DFT results

| formula | space group | functional | unit cell volume (Z = 2) [Å³] |
|---|---|---|---|
| orthorhombic W5Mo | Cmmm, #65 | PET-OMat-S (machine-learned potential) | 193.3 |